Calculated properties

According to r2SCAN meta-GGA, the (101) surface of KIn2Bi3 (P-421m, No. 113) has an adsorption energy of intact H2O (r²SCAN) of -0.56 eV.